Calculated properties

CaFeIrGe$_{2}$ (I$\bar{4}$m2, tetragonal)
functional: BEEF-vdW
unit-cell volume: 178.5 Å³
number of atoms in the cell: 10

cubic AlSb
functional: PBE+D3(BJ)
volume of the unit cell: 233.4 Å³
number of atoms in the cell: 8
volume per atom: 29.17 Å³

Cd$_{3}$STe$_{2}$ (P31m, trigonal)
functional: r2SCAN
cell volume V: 380.6 Å³
number of atoms in the cell: 12

Mn5FeSn2 (Amm2)
functional: SevenNet-0 (machine-learned potential)
unit cell volume (16 atoms): 224.5 Å³

Sr$_{3}$ZnNb$_{2}$O$_{9}$ (P$\bar{3}$m1, trigonal)
functional: r2SCAN
volume of the conventional unit cell (15 atoms): 194.1 Å³

cubic antiperovskite Ca$_{3}$PN
functional: r2SCAN+rVV10
volume of the unit cell (5 atoms): 102.8 Å³

Cr$_{2}$ZnGe (P2$_{1}$3, cubic)
functional: r2SCAN
unit-cell volume (Z = 4): 233.6 Å³

Ag9Li (P4/m)
functional: SevenNet-0 (machine-learned potential)
unit cell volume (10 atoms): 177.3 Å³

chalcopyrite InGaP2 (I-42d)
functional: r2SCAN
cell volume V: 365.1 Å³
number of formula units Z: 4
volume per atom: 22.82 Å³

half-Heusler ScNiSb
functional: PBEsol
conventional cell volume: 219.9 Å³
number of atoms in the cell: 12

NaV2O5 (Pmmn)
functional: r2SCAN
cell volume V (16 atoms): 194.2 Å³
volume per atom: 12.14 Å³

Mg$_{4}$RhSn$_{2}$ (Cmmm, orthorhombic)
functional: r2SCAN
cell volume V (14 atoms): 294.3 Å³
volume per atom: 21.02 Å³

ordered Zr$_{0.5}$Ti$_{0.5}$O$_{2}$ (I$\bar{4}$m2, tetragonal)
functional: PBEsol
unit cell volume: 153.3 Å³
number of atoms in the cell: 12

K$_{2}$ReF$_{4}$Cl$_{2}$ (P4/mmm, tetragonal)
functional: PBE
cell volume (Z = 1): 201.6 Å³
volume per atom: 22.40 Å³

AuNbI$_{6}$ (R$\bar{3}$, rhombohedral)
functional: r2SCAN
conventional cell volume (hexagonal axes): 860.2 Å³
number of atoms in the cell: 24

MgTa$_{2}$C (R$\bar{3}$m, rhombohedral)
functional: HSE06
unit-cell volume (hexagonal axes): 187.5 Å³
number of formula units Z: 3
volume per atom: 15.63 Å³

TaW$_{2}$Mo (Immm, orthorhombic)
functional: HSEsol
unit-cell volume: 126.9 Å³
number of formula units Z: 2
volume per atom: 15.86 Å³

Fe$_{3}$Ga$_{2}$Si$_{4}$ (Cmcm, orthorhombic)
functional: r2SCAN
unit-cell volume: 441.3 Å³
number of atoms in the cell: 36

ScGaN$_{2}$ (P3m1, trigonal)
functional: PET-MAD-S 1.6 (machine-learned potential)
unit cell volume: 123.8 Å³
number of formula units Z: 3
volume per atom: 10.31 Å³

SrAl2Te2Se2 (Pnc2)
functional: r2SCAN
unit cell volume (Z = 2): 427.7 Å³

Re2SSeTe2 (P3m1)
functional: rev-vdW-DF2
cell volume V: 128.1 Å³
number of formula units Z: 1

CsSCN (Pnma, orthorhombic)
functional: r2SCAN+rVV10
unit cell volume (Z = 4): 406.9 Å³

orthorhombic CrAs
functional: PBE+D3
unit cell volume: 117.4 Å³
number of formula units Z: 4

K2PtCl4 (P4/mmm)
functional: PET-OMAD-S (machine-learned potential)
unit cell volume: 199.6 Å³
number of atoms in the cell: 7

NaHClF (Pmn2$_{1}$, orthorhombic)
functional: SevenNet-l3i5 (machine-learned potential)
volume of the unit cell: 133.8 Å³
number of atoms in the cell: 8

NiAgCu$_{2}$ (I$\bar{4}$m2, tetragonal)
functional: MACE-MPA-0 (machine-learned potential)
conventional cell volume: 105.7 Å³
number of atoms in the cell: 8

Cs$_{3}$NiO$_{2}$(O$_{2}$)$_{2}$ (P$\bar{1}$, triclinic)
functional: r2SCAN+U
conventional cell volume (Z = 2): 459.4 Å³

CaTiO2 (P63/mmc)
functional: r2SCAN+U
unit cell volume: 89.92 Å³
number of atoms in the cell: 8

zinc-blende AlAs (F$\bar{4}$3m, cubic)
functional: GFN1-xTB (tight binding)
unit cell volume: 173.6 Å³
number of formula units Z: 4

Fe$_{5}$Co$_{2}$MnPtNi (Pm, monoclinic)
functional: PBEsol
unit cell volume (Z = 1): 114.7 Å³
volume per atom: 11.47 Å³

SnGeS$_{4}$ (I$\bar{4}$, tetragonal)
functional: PET-MAD-S 1.6+D3(BJ) (machine-learned potential)
cell volume V: 303.0 Å³
number of formula units Z: 2
volume per atom: 25.25 Å³

SrTeO$_{3}$ (Pbca, orthorhombic)
functional: r2SCAN
unit cell volume: 1446 Å³
number of formula units Z: 16